Simulation summary

| crystal | symmetry | theory | Reuss bulk modulus at 300 K by r2SCAN [GPa] |
|---|---|---|---|
| Ca₃(BO₃)₂ | Pnnm, #58 | r2SCAN, Reuss's bound at 300 K | 96.3 |